Simulation summary

Crystal	Space group	Functional	Remark	Pugh's ductility index (B/G)	Longitudinal acoustic velocity [km s⁻¹]	Transverse speed of sound [km s⁻¹]	Average sound speed v_avg [km s⁻¹]	Characteristic Debye temperature Θ [K]	Minimum lattice thermal conductivity [W/m-K]
BaGe₂Mg₂Sr	P4mm	r²SCAN	metallic, and in good metals electrons carry most of the heat	1.39	4.27	2.59	2.86	282	0.58
Sn₄SrTe₅	Immm	r²SCAN+rVV10	-	1.84	3.55	1.99	2.21	206	0.41
AlGaLa₆	I4/mmm	r²SCAN	metallic, and in good metals electrons carry most of the heat	2.02	3.10	1.69	1.89	175	0.35
Fe₄HfP₁₂	Im3̄	r²SCAN	metallic, and in good metals electrons carry most of the heat	1.29	7.90	4.88	5.39	674	1.7
Ba₂MgPd₃Sb₄	P4̄m2	r²SCAN+rVV10	metallic, and in good metals electrons carry most of the heat	2.46	3.88	1.99	2.23	227	0.51
Nb₂Ni₃Rh₃	Pmmm	r²SCAN	metallic, and in good metals electrons carry most of the heat	2.08	6.25	3.38	3.77	474	1.3
gadolinium digermanate	P1̄	r²SCAN	-	2.74	5.19	2.57	2.89	364	1.0
GaN₂Y₃	P6₃/mmc	r²SCAN	metallic, and in good metals electrons carry most of the heat	1.52	6.16	3.65	4.04	459	1.1
Sr3Bi2	R-3	r²SCAN+rVV10	metallic, and in good metals electrons carry most of the heat	1.65	3.09	1.79	1.98	173	0.32
AsCTiV	P3̄m1	r²SCAN	metallic, and in good metals electrons carry most of the heat	1.49	7.81	4.65	5.14	661	1.8
C₁₅H₁₂ClN₃O	P1̄	r²SCAN+rVV10	-	2.44	3.69	1.90	2.13	299	0.93
C₄GaTi₆	Cmcm	r²SCAN	metallic, and in good metals electrons carry most of the heat	1.39	8.70	5.27	5.82	758	2.0